Computed values

Crystal	Space group	Theory	Lightness (L*)	CIELAB a*	b* coordinate in CIELAB colour space	CIE 1976 a,b chroma
Sc6ZnGa5	Cmmm, orthorhombic	r2SCAN	80	0.00	3	3
Ti2W3As4	Cm, monoclinic	r2SCAN	75	2	2	3
Pd4Cu3	R-3m, rhombohedral	r2SCAN	83	1	5	5
Sc4SnSbO	Cmcm	r2SCAN	70	-5	5	7
Pd2Au2In	C2/m, monoclinic	r2SCAN	79	0.00	7	7
Sc2RhGe2	C2/m, monoclinic	r2SCAN	74	0.00	2	2
LuOs3B2	P6/mmm	r2SCAN	77	4	14	14
Y2Pd3CuAl4	P-4m2	r2SCAN	85	-1	22	22
BaSrPd	Imma	r2SCAN	75	0.00	14	14
ScPtZn	Cmcm, orthorhombic	r2SCAN	74	2	11	11
TiTa2AlC2	P63/mmc, hexagonal	r2SCAN	77	0.00	4	4
MoNi2Rh	I-4m2	r2SCAN	84	1	-6	6
Y4GeSb2Te	P2/m, monoclinic	r2SCAN+rVV10	68	0.00	5	5
Cu3SiS4	Pmn21, orthorhombic	r2SCAN	46	2	-7	8
ordered Sr2.5Ca0.5Zn2	P4/mmm, tetragonal	r2SCAN	82	3	2	4
Ba2Sr3Zn2	Cmmm	r2SCAN	80	0.00	10	10